First-principles data

When La6PtBr10 (space group P-1) is calculated with r2SCAN+rVV10, the mean Bader atomic volume of lanthanum is 23.8 Å3, the mean Bader atomic volume of platinum is 40.1 Å3 and the mean Bader atomic volume of bromine is 37.5 Å3.
When Ru5GaAl6 (space group Immm, orthorhombic) is calculated with DFT-r2SCAN, the interband part of Im ε(ω) at a photon energy of 0.5 eV is 26, the interband part of Im ε(ω) at a photon energy of 0.75 eV is 25, the interband part of Im ε(ω) at a photon energy of 1 eV is 26, the interband part of Im ε(ω) at a photon energy of 1.25 eV is 28, the interband part of Im ε(ω) at a photon energy of 1.5 eV is 28 and the interband part of Im ε(ω) at a photon energy of 2 eV is 21.
We ran r2SCAN+rVV10 on Y3NTe3 (space group P21/c, monoclinic) and found that its electron band mass is 1.10 m0.
When electrons in the conduction band of ordered Hg0.25Cd0.75Te (space group P-4m2, tetragonal) is calculated with r2SCAN + spin-orbit coupling (remark: The undoped crystal's own electrons and holes change the coefficient by 10 μV/K or more up to 10¹⁸ per cm³ at 900 K, and the second set's often at heavier doping and lower temperature too. Those values hang on the gap, and on giving electrons and holes the same relaxation time. r2SCAN usually makes a gap too narrow. HSE06 gives these bands a gap of 0.84 eV), the maximum PF/τ at 300 K is 0.88 ×10¹⁰ W/(m K² s), the maximum PF/τ at 600 K is 2.5 ×10¹⁰ W/(m K² s) and the maximum PF/τ at 900 K is 4.6 ×10¹⁰ W/(m K² s).
When Ta5C3N3 (space group C2/m) is calculated with DFT-PBEsol, the heat of formation is -0.86 eV atom⁻¹.
When TiH2Se2 (space group C2/m) is calculated with r2SCAN+rVV10, the real part of the dielectric function at 633 nm is 0.28 and the imaginary part of the dielectric constant at a wavelength of 633 nm is 4.3.
We ran DFT-r2SCAN on Mg2ZnMoN4 (space group I-42m, tetragonal) (at 600 K) and found that its phonon frequency below which 50% of the heat is carried for a grain size of 100 nm is 96 cm-1 and its phonon frequency below which 90% of the heat is carried for a grain size of 100 nm is 249 cm-1.
When Sr2Cu2US5 (space group C2/m, monoclinic) (at 300 K) is calculated with DFT-r2SCAN, the phonon frequency below which 50% of the heat is carried is 37 cm-1 and the phonon frequency below which 90% of the heat is carried is 101 cm-1.
We ran DFT-r2SCAN on BaMgSi (space group P4/nmm, tetragonal) (remark: metallic, and in good metals electrons carry most of the heat) and found that its K/G is 1.42, its longitudinal elastic wave velocity (vl) is 4.35 km s⁻¹, its shear wave velocity is 2.63 km s⁻¹, its Debye-averaged speed of sound is 2.90 km s⁻¹, its θD is 283 K and its κ_min is 0.57 W/(m·K).
When CoRh4Zn2Sn (space group P4/mmm) is calculated with r2SCAN + spin-orbit coupling, the Co orbital magnetic moment (spin quantization axis along c) is 0.086 μ_B and the orbital moment μL of Co for spins parallel to the a axis is 0.094 μ_B.
When Zr3Pt3GeSi2 (space group Imm2, orthorhombic) is calculated with TASK, the orientationally averaged effective hole mass (harmonic average) is 0.403 m0.
We ran DFT-r2SCAN on Ag2CrTi2S6 (space group C2/m) and found that its hole eff. mass (b direction) is 0.82 m0 and its hole effective mass along the a axis is 8.4 m0.
When C6H3ClN2O5 (space group P21, monoclinic) is calculated with r2SCAN+rVV10 shifted to the HSE06 gap, the calculated absorption onset relative to the band gap is 0.11 eV, the photon energy at which the direct absorption coefficient reaches 10 μm⁻¹ is 2.87 eV, the absorption coefficient at 589 nm from direct transitions is 0.00 per μm and the theoretical maximum power conversion efficiency of a 0.5 μm thick solar cell from direct absorption is 8.6 %.
When Na3Tm2BiTe6 (space group C2/m) is calculated with r2SCAN+rVV10, the hole effective mass at 8° from the a axis is 0.86 m0, the hole eff. mass (b direction) is 1.1 m0 and the hole effective mass at 8° from the c* axis is 3.0 m0.
When gudmundite (FeSbS) is calculated with r2SCAN's bands fitted to HSE06's (with spin-orbit coupling), the HSE06 band gap of the underlying bands, including spin–orbit coupling is 1.29 eV.
When La 3d core electrons in 3R-LaCuO2 (reference: fcc lanthanum, in space group 225) is calculated with DFT-r2SCAN, the core-level ΔEb is 0.56 eV, the initial-state shift is -2.60 eV and the final-state screening contribution to the chemical shift is 3.16 eV.
When Sr2Cu(BO3)2 (space group C2/m, monoclinic) is calculated with r2SCAN+U, the energy above hull (E_hull) is 6 meV atom⁻¹ and the mass per unit volume is 4.55 g/cm³.
We ran DFT-r2SCAN on Y5PdAl4 (space group P4/mmm, tetragonal) and found that its modulus of rigidity (G) is 35.7 GPa, its modulus of elasticity is 91.6 GPa, its Poisson's ratio (μ) is 0.28, its mass per unit volume is 4.76 g/cm³, its bulk modulus B is 70.8 GPa and its elastic anisotropy (universal index) is 1.8.
When Au2GeO3 (space group Cmc21) is calculated with DFT-r2SCAN (remark: without scattering by electrons), the r2SCAN-BTE κl ∥ a at 300 K is 4.71 W/(m·K), the κph(300 K) parallel to b from the Peierls–Boltzmann equation at the r²SCAN level is 3.05 W/(m·K), the phonon thermal conductivity along the c axis at 300 K from r2SCAN Boltzmann transport calculations is 4.79 W/(m·K), the directionally averaged lattice thermal conductivity κl at 300 K for a monoisotopic composition (Peierls–Boltzmann equation, r2SCAN) is 4.19 W/(m·K) and the highest principal lattice thermal conductivity (LTC) at 300 K from an r2SCAN phonon BTE calculation is 4.79 W/(m·K).
When NiCoTe6 (space group R-3) is calculated with DFT-r2SCAN, the single-crystal elastic constant C15 is 1.2 GPa.
When CeNi2Al5 (space group Immm, orthorhombic) is calculated with DFT-r2SCAN, the mean Bader atomic volume of cerium is 21.5 Å3, the mean Bader atomic volume of nickel is 28.5 Å3 and the mean Bader atomic volume of aluminum is 10.9 Å3.
We ran SevenNet-l3i5 (machine-learned potential) on Rh3Cd2Sb (space group P-3m1) and found that its lowest ω_opt(Γ) (< 0 if imaginary) is 56.20 cm-1.
We ran r2SCAN+rVV10 shifted to the HSE06 gap on C15H14N3O2Pd (space group P-1, triclinic) and found that its calculated absorption onset relative to the band gap is 0.06 eV, its photon energy at which the direct absorption coefficient reaches 10 μm⁻¹ is 2.77 eV, its absorption coefficient at 589 nm from direct transitions is 0.00 per μm and its theoretical maximum power conversion efficiency of a 0.5 μm thick solar cell from direct absorption is 9.4 %.
When C18H16MnN5O4 (space group P-1, triclinic) is calculated with r2SCAN+rVV10, the modulus of rigidity (G) is 7.6 GPa, the modulus of elasticity is 19.7 GPa, the Poisson's ratio (μ) is 0.30, the mass per unit volume is 1.71 g/cm³, the bulk modulus B is 15.5 GPa and the elastic anisotropy (universal index) is 2.9.
We ran MS-B86bl on LiGa2Ge (space group P4/mmm, tetragonal) and found that its heat of formation is -0.16 eV atom⁻¹.
When p-type conduction in Y3AlO6 (space group Cmc21, orthorhombic) is calculated with r2SCAN + spin-orbit coupling, the Seebeck coefficient at 300 K and a carrier concentration of 1e+18 cm⁻³ is 654 μV/K, the Seebeck coefficient at 300 K and a carrier concentration of 1e+19 cm⁻³ is 456 μV/K, the Seebeck coefficient at 300 K and a carrier concentration of 1e+20 cm⁻³ is 261 μV/K and the Seebeck coefficient at 300 K and a carrier concentration of 1e+21 cm⁻³ is 80 μV/K.
We ran DFT-HSE06 on ZrVAg (space group P4/nmm) (at 2.5 GPa) and found that its calculated bandgap is 0.00 eV.
When YCuOSe (space group P4/nmm, tetragonal) is calculated with r2SCAN shifted to the HSE06 gap, the refractive index extrapolated to infinite wavelength is 2.58, the electronic dielectric constant is 6.66, the optical constant n at 589 nm is 2.76, the birefringence in the long-wavelength limit is 0.088, the optical birefringence at 589 nm is 0.144 and the photon energy at which the direct absorption coefficient reaches 1 μm⁻¹ is 2.48 eV.
When a Te self-interstitial (Te_{i}) in defect chalcopyrite zinc gallium telluride (in the growth that favours it most) is calculated with r2SCAN+rVV10 with HSE06 band edges (remark: further charges may be stable), the defect formation energy of the -2 charge state for EF at the valence band edge is 6.04 eV.
We ran optB88-vdW on a nanosheet of TlNbOBr4 (space group C2, monoclinic) (2 layers) and found that its cleavage energy is 0.34 J m⁻².
When CuAlAsO (space group P4/nmm, tetragonal) is calculated with DFT-r2SCAN, the position of the reflectivity dip is 620 nm and the reflectivity at the dip is 48 %.
We ran DFT-r2SCAN on La2Rh3Au (space group R-3m, rhombohedral) and found that its L* value is 79, its color coordinate a* is 4, its CIELAB b* is 2 and its colour coordinate C* (CIELAB) is 4.